{"formula": "manganese(I) chloride (MnCl)", "sg": "No. 12", "xc": "r2SCAN", "crystallographic density D_x [g/cm3]": 3.43, "cohesive energy (E_coh) [eV per atom]": 3.23}
{"formula": "ZrVO3(PO4)", "sg": "P-3", "xc": "r2SCAN", "crystallographic density D_x [g/cm3]": 2.73, "energy relative to competing phases [meV atom⁻¹]": 2, "cohesive energy (E_coh) [eV per atom]": 6.24}
{"formula": "ZnPdLi2", "sg": "No. 225", "xc": "r2SCAN", "crystallographic density D_x [g/cm3]": 5.79, "energy relative to competing phases [meV atom⁻¹]": 100, "cohesive energy (E_coh) [eV per atom]": 2.50, "D(E_F) [per eV per atom]": 0.30}
{"formula": "Hf2ZnMgN4", "sg": "No. 6", "xc": "r2SCAN", "crystallographic density D_x [g/cm3]": 8.53, "energy relative to competing phases [meV atom⁻¹]": 52, "cohesive energy (E_coh) [eV per atom]": 5.76}
{"formula": "AlCa3N3", "sg": "No. 14", "xc": "r2SCAN", "crystallographic density D_x [g/cm3]": 3.09, "energy relative to competing phases [meV atom⁻¹]": -8, "cohesive energy (E_coh) [eV per atom]": 4.67, "experimental value": "density 2.993 g/cm³ (monoclinic, single crystal, calculated from X-ray cell)"}
{"formula": "Co4FeMnTi2", "sg": "No. 123", "xc": "r2SCAN", "crystallographic density D_x [g/cm3]": 7.40, "energy relative to competing phases [meV atom⁻¹]": 30, "cohesive energy (E_coh) [eV per atom]": 4.85, "D(E_F) [per eV per atom]": 0.35}
{"formula": "TiU2BaN5", "sg": "No. 71", "xc": "r2SCAN", "crystallographic density D_x [g/cm3]": 9.41, "cohesive energy (E_coh) [eV per atom]": 6.20, "D(E_F) [per eV per atom]": 0.49}
{"formula": "rubidium iron tetrafluoride (RbFeF4)", "sg": "No. 88", "xc": "r²SCAN+U", "crystallographic density D_x [g/cm3]": 3.40, "energy relative to competing phases [meV atom⁻¹]": 85}
{"formula": "Co2Lu3LiC3", "sg": "No. 66", "xc": "r2SCAN", "crystallographic density D_x [g/cm3]": 8.68, "energy relative to competing phases [meV atom⁻¹]": 90, "cohesive energy (E_coh) [eV per atom]": 5.49, "D(E_F) [per eV per atom]": 0.35}
{"formula": "Ca3Mg3Sb4", "sg": "P3m1", "xc": "r2SCAN", "crystallographic density D_x [g/cm3]": 3.77, "cohesive energy (E_coh) [eV per atom]": 3.11}
{"formula": "GaCuK2Cl6", "sg": "No. 225", "xc": "r²SCAN+rVV10", "crystallographic density D_x [g/cm3]": 3.09, "energy relative to competing phases [meV atom⁻¹]": 62, "cohesive energy (E_coh) [eV per atom]": 3.29}
{"formula": "perchloroethane (C2Cl6)", "sg": "No. 148", "xc": "optB86b-vdW", "crystallographic density D_x [g/cm3]": 2.24, "energy relative to competing phases [meV atom⁻¹]": -5}
{"formula": "KMnO2", "sg": "Cmc21", "xc": "r²SCAN+U+rVV10", "crystallographic density D_x [g/cm3]": 4.06, "energy relative to competing phases [meV atom⁻¹]": 35}
{"formula": "CsCl-type thallium monochloride", "xc": "r²SCAN+rVV10", "crystallographic density D_x [g/cm3]": 7.29, "energy relative to competing phases [meV atom⁻¹]": -215, "cohesive energy (E_coh) [eV per atom]": 3.05, "experimental value": "density 7004 kg/m³, or 7.004 g/cm³ (303 K), cohesive energy 508 kJ/mol (heats of formation)"}
{"formula": "SrHfV2O8", "sg": "C2/m", "xc": "r2SCAN", "crystallographic density D_x [g/cm3]": 4.48, "energy relative to competing phases [meV atom⁻¹]": 1, "cohesive energy (E_coh) [eV per atom]": 6.43}
{"formula": "Pd2NiO4", "sg": "No. 227", "xc": "r2SCAN", "crystallographic density D_x [g/cm3]": 7.09, "energy relative to competing phases [meV atom⁻¹]": 200, "cohesive energy (E_coh) [eV per atom]": 4.00, "D(E_F) [per eV per atom]": 0.46}
{"formula": "Rb3TlSi2F12", "sg": "P-4m2", "xc": "PBE", "crystallographic density D_x [g/cm3]": 3.82, "energy relative to competing phases [meV atom⁻¹]": 0, "cohesive energy (E_coh) [eV per atom]": 4.54}
{"formula": "AlCs3Cl6", "sg": "No. 225", "xc": "r²SCAN+rVV10", "crystallographic density D_x [g/cm3]": 3.19, "energy relative to competing phases [meV atom⁻¹]": 52, "cohesive energy (E_coh) [eV per atom]": 3.57}
{"formula": "FeCsF3", "sg": "No. 194", "xc": "PBE", "crystallographic density D_x [g/cm3]": 4.29, "energy relative to competing phases [meV atom⁻¹]": 71, "cohesive energy (E_coh) [eV per atom]": 4.11}
{"formula": "CrAlF6", "sg": "No. 148", "xc": "r²SCAN+U", "crystallographic density D_x [g/cm3]": 3.58, "energy relative to competing phases [meV atom⁻¹]": 6}
{"formula": "AgNiF5", "sg": "C2/c", "xc": "r²SCAN+U", "crystallographic density D_x [g/cm3]": 4.71, "energy relative to competing phases [meV atom⁻¹]": 9}
{"formula": "RuPo2", "sg": "No. 11", "xc": "r²SCAN+rVV10", "crystallographic density D_x [g/cm3]": 10.73, "energy relative to competing phases [meV atom⁻¹]": 24, "cohesive energy (E_coh) [eV per atom]": 3.90, "D(E_F) [per eV per atom]": 0.30}
{"formula": "BiIn3Na", "sg": "No. 99", "xc": "r²SCAN+rVV10", "crystallographic density D_x [g/cm3]": 7.20, "cohesive energy (E_coh) [eV per atom]": 2.47, "D(E_F) [per eV per atom]": 0.39}
{"formula": "Ba2Sb2HCl", "sg": "No. 6", "xc": "r²SCAN+rVV10", "crystallographic density D_x [g/cm3]": 5.14, "energy relative to competing phases [meV atom⁻¹]": 109, "cohesive energy (E_coh) [eV per atom]": 3.58, "D(E_F) [per eV per atom]": 0.02}
{"formula": "Ga2SrTe4", "sg": "No. 82", "xc": "r²SCAN+rVV10", "crystallographic density D_x [g/cm3]": 5.15, "cohesive energy (E_coh) [eV per atom]": 3.39}
{"formula": "PdNiLa2", "sg": "No. 38", "case": "spin polarisation off", "xc": "r2SCAN", "crystallographic density D_x [g/cm3]": 7.58, "cohesive energy (E_coh) [eV per atom]": 4.69, "D(E_F) [per eV per atom]": 0.74}
{"formula": "LaGdRh2Sn4", "sg": "Amm2", "xc": "r2SCAN", "crystallographic density D_x [g/cm3]": 8.34, "cohesive energy (E_coh) [eV per atom]": 4.74, "D(E_F) [per eV per atom]": 0.45}
{"formula": "scandium monotelluride (ScTe)", "sg": "No. 194", "xc": "r2SCAN", "crystallographic density D_x [g/cm3]": 5.64, "energy relative to competing phases [meV atom⁻¹]": 19, "cohesive energy (E_coh) [eV per atom]": 4.47, "D(E_F) [per eV per atom]": 0.59, "experimental value": "ScTe (hexagonal, P63/mmc): density 5.65 g/cm³ (298 K)"}
{"formula": "cadmium dihydroxide (Cd(OH)2)", "sg": "No. 36", "xc": "r²SCAN+D3", "crystallographic density D_x [g/cm3]": 4.74, "energy relative to competing phases [meV atom⁻¹]": 40, "experimental value": "Cd(OH)2 (P-3m1): density 4.79 g/cm³ (given as specific gravity)"}
{"formula": "K2PdSe2", "sg": "Immm", "xc": "r²SCAN+rVV10", "crystallographic density D_x [g/cm3]": 4.30, "energy relative to competing phases [meV atom⁻¹]": -63, "cohesive energy (E_coh) [eV per atom]": 3.39}
{"formula": "ZnIr2OsV2", "sg": "No. 115", "xc": "r2SCAN", "crystallographic density D_x [g/cm3]": 15.06, "cohesive energy (E_coh) [eV per atom]": 5.91, "D(E_F) [per eV per atom]": 0.57}
{"formula": "Ir5Sc2GeB2", "sg": "No. 127", "xc": "PBE", "crystallographic density D_x [g/cm3]": 13.95, "energy relative to competing phases [meV atom⁻¹]": -76, "cohesive energy (E_coh) [eV per atom]": 6.89, "D(E_F) [per eV per atom]": 0.26}